DFT results

Q: What does PET-OMat-S (machine-learned potential) give for the (10-10) surface of Ti2NiAl3 in No. 194 (film thickness 8.8 Å)?
A: The surface energy γ is 1.6 J/m².

Task: estimate the r2SCAN result for MgAs4 in No. 92 (absolute temperature 600 K).
Answer: phononic part of the thermal conductivity for heat flow along the crystallographic a axis 1.6 W m⁻¹ K⁻¹, LTC along the b-axis 1.6 W m⁻¹ K⁻¹ and κ_lat (c axis) 1.3 W m⁻¹ K⁻¹

Q: What does PBEsol give for Au4Sc4TeSe7 in Pm (on the lattice of Au4In4TeSe7) (remark: doubtful: a control may not isolate what it is meant to, or may not be quite as described)?
A: The electron effective mass is 1.22 m0.

Task: estimate the r2SCAN result for CsRb2MnO4 in No. 121 (at a pressure of 1 GPa).
Answer: mean atomic volume 21 Å3/atom

Q: What does r²SCAN with spin–orbit coupling give for negative charge carriers (e⁻) in magnesium pyrovanadate in No. 15?
A: The maximum power factor per unit relaxation time (PF/τ) at 300 K is 10 ×10¹⁰ W/(m K² s), the maximum power factor per unit relaxation time (PF/τ) at 600 K is 12 ×10¹⁰ W/(m K² s) and the maximum power factor per unit relaxation time (PF/τ) at 900 K is 11 ×10¹⁰ W/(m K² s).

Q: What does r²SCAN+rVV10 give for Ge10P5Te7Se78 glass (remark: a learned potential made the glass; this method failed its lab check; its conductivities tend to be low)?
A: The Allen–Feldman (AF) thermal conductivity at T = 300 K is 0.127 W m⁻¹ K⁻¹ and the 300 K thermal diffusivity is 0.0997 mm²/s.

Task: estimate the r2SCAN result for Ti2Pt2InSb in No. 122.
Answer: hole effective mass (harmonic mean over directions) 0.755 m0

Task: estimate the r2SCAN result for Zr3Ta3FeGa2 in No. 189 (remark: metallic, and in good metals electrons carry most of the heat).
Answer: Pugh ratio (K/G) 1.89, longitudinal wave speed c_L 5.02 km s⁻¹, shear wave velocity 2.79 km s⁻¹, Debye sound velocity v_D 3.11 km s⁻¹, characteristic Debye temperature Θ 352 K and κ_L,min 0.85 W m⁻¹ K⁻¹